Calculated properties

Task: estimate the r²SCAN+rVV10 result for ThSbN [P4/nmm].
Answer: cell volume V (6 atoms) 137.5 Å³ and volume per atom 22.91 Å³

Q: What does SevenNet-0 (machine-learned potential) give for Ba3STeSe [P2/m]?
A: The cell volume V is 455.7 Å³, the number of formula units Z is 2 and the volume per atom is 37.97 Å³.

Q: What does PBE+U+D3(BJ) give for WMoO4 [P-6m2]?
A: The cell volume V (6 atoms) is 69.11 Å³.

Q: What does PET-OMat-S (machine-learned potential) give for RuCu [Cmmm, #65]?
A: The cell volume V (Z = 2) is 53.12 Å³ and the volume per atom is 13.28 Å³.

Task: estimate the DFT-r2SCAN result for Ni$_{5}$RuPt$_{4}$ [P4/mmm, #123].
Answer: cell volume V 128.6 Å³ and number of formula units Z 1

Task: estimate the DFT-PBEsol result for Sc$_{4}$Ru$_{3}$Sn [P4/mmm, #123].
Answer: cell volume V (8 atoms) 137.8 Å³

Q: What does r²SCAN+rVV10 give for C$_{10}$H$_{8}$N$_{6}$Se$_{2}$Zn [Cmce, #64]?
A: The cell volume V is 1293 Å³ and the number of atoms in the cell is 108.

Task: estimate the EAM (force field) result for AlAg [P4/nmm, #129].
Answer: cell volume V 66.77 Å³, number of atoms in the cell 4 and volume per atom 16.69 Å³

Q: What does r²SCAN+rVV10 give for PtSiS [Pmn2$_{1}$, #31]?
A: The cell volume V is 99.96 Å³ and the number of formula units Z is 2.

Task: estimate the DFT-r2SCAN result for WRh$_{3}$Al$_{4}$ [Pmmm, #47].
Answer: cell volume V 109.6 Å³, number of atoms in the cell 8 and volume per atom 13.70 Å³

Q: What does LAK give for type-II clathrate Na$_{3}$Si$_{17}$?
A: The cell volume V (Z = 8) is 3202 Å³.

Task: estimate the PBE+D3(BJ) result for AlB3N4 [Imm2].
Answer: cell volume V 158.1 Å³ and number of atoms in the cell 16

Q: What does DFT-PBEsol give for HfTiIr$_{4}$Zn$_{2}$ [I$\bar{4}$m2, #119]?
A: The cell volume V is 467.3 Å³ and the number of formula units Z is 4.

Q: What does DFT-PBE give for Cr$_{3}$B [I$\bar{4}$, #82]?
A: The cell volume V (Z = 8) is 321.3 Å³.

Q: What does BLYP give for rocksalt ScN [Fm$\bar{3}$m, #225]?
A: The cell volume V (Z = 4) is 94.32 Å³.

Task: estimate the PET-MAD-S 1.6 (machine-learned potential) result for CuInSSe [R3m, #160].
Answer: cell volume V (hexagonal axes, Z = 3) 271.8 Å³ and volume per atom 22.65 Å³